DFT results

1. trigonal CrMgO6Te (P312): SevenNet-l3i5 (machine-learned potential) volume of the conventional unit cell 102.3 Å³, number of formula units Z 1, volume per atom 11.36 Å³
2. tetragonal CGeSn2 (P-4m2): PW91 volume of the conventional unit cell (Z = 1) 90.99 Å³